## GaAs(110) on OsAs2(001), coincidence cell 2
r2SCAN+rVV10 results
work of separation: 1.79 J/m²
shortest distance across: 2.46 Å
interface dipole: -0.0621 eV

## Fddd TiSi2(001) on P212121 BeO2H2(101)
r2SCAN+rVV10 results
remark: this method failed a lab check: work of separation
work of separation: 0.799 J/m²

## GeSe(100) on La2O2Te(101)
r2SCAN+rVV10 results
work of separation: 0.48 J/m²
shortest distance across: 2.99 Å
interface dipole: 1.12 eV

## CuPd(110)/Pb-terminated tetragonal perovskite-structured PbTiO3(100) interface
r2SCAN+rVV10 results
remark: this method failed a lab check: a work of adhesion's change between two substrates
work of separation: 1.21 J/m²
work of adhesion (at most twice the metal's surface energy): 1.21 J/m²
contact angle: 112 degrees

## Zr2N2S(0001) on t-ZrO2(101)
r2SCAN+rVV10 results
work of separation: 2.86 J/m²
shortest distance across: 2.06 Å
interface dipole: -0.42 eV

## R-3m Bi2Te2S(0001) on P63/mmc BN(0001)
r2SCAN+rVV10 results
work of separation: 0.277 J/m²
shortest distance across: 3.79 Å
interface dipole: 0.231 eV

## Pt(001) on BaO(001) (rock salt structure)
r2SCAN+rVV10 results
remark: this method failed a lab check: a work of adhesion's change between two substrates
work of separation: 1.53 J/m²
work of adhesion (at most twice the metal's surface energy): 1.53 J/m²
contact angle: 113 degrees

## P6/mmm NbB2(11-20) on Cmcm La3TaO7(110)
r2SCAN+rVV10 results
remark: this method failed a lab check: work of separation
work of separation: 1.60 J/m²

## Pnma Ni2Ge(100) on P63mc CdSe(11-20)
r2SCAN+rVV10 results
remark: this method failed a lab check: work of separation
work of separation: 1.10 J/m²

## Sb2Se3(100) on SrTiO3(100)
r2SCAN+rVV10 results
work of separation: 0.392 J/m²
shortest distance across: 2.68 Å
interface dipole: -0.279 eV

## SrCN2(01-12) on WO3(001)
r2SCAN+rVV10 results
work of separation: 0.50 J/m²
shortest distance across: 2.46 Å
interface dipole: -1.65 eV

## TiN(001)/monazite-structured LaPO4(010) interface
r2SCAN+rVV10 results
remark: this method failed a lab check: a work of adhesion's change between two substrates
work of separation: 0.66 J/m²
work of adhesion (at most twice the metal's surface energy): 0.66 J/m²
contact angle: 129 degrees

## Cu(111) on Nb2C(0001) (anti-CdI2 structure)
r2SCAN+rVV10 results
work of separation: 4.26 J/m²
work of adhesion (at most twice the metal's surface energy): 3.71 J/m²
contact angle: 0 degrees
spacing: 2.19 Å

## trigonal Si3N4(10-10) on GaAs(110)
r2SCAN+rVV10 results
work of separation: 1.28 J/m²
shortest distance across: 1.98 Å
interface dipole: -0.184 eV

## TaB2(10-12) on Zr2Si(211), coincidence cell 3
r2SCAN+rVV10 results
work of separation: 3.98 J/m²
shortest distance across: 2.00 Å
contact potential: 0.978 eV

## Sn(100) on B-ended AlB2(0001) (aluminium diboride structure)
r2SCAN+rVV10 results
work of separation: 1.33 J/m²
work of adhesion (at most twice the metal's surface energy): 1.19 J/m²
contact angle: 0 degrees
spacing: 2.40 Å